First-principles data

Formula, Symmetry, Functional, Computed bandgap [eV]
rhombohedral Pt6Y2P, "R-3m, #166", HSE06, 0.00
MgCoMn3O8, C2/m, r2SCAN+U, 0.27